Computed values

| formula | space group | system | functional | heat of solution of Ta [eV] | heat of solution of Ta at saturation [eV] | change of volume by one atom of Ta [Å³] |
|---|---|---|---|---|---|---|
| ScHf3N | Pmn2_1, No. 31 | tantalum dissolved at low concentration | r2SCAN meta-GGA | 0.18 | 0.18 | -5.4 |